HfCrP (Pnma), dilute solid solution of lanthanum by r2SCAN (remark: it replaces Hf; with a chemical potential of -1.66 eV for the replaced atom) -> ΔH_sol (elemental solute reference) 0.27 eV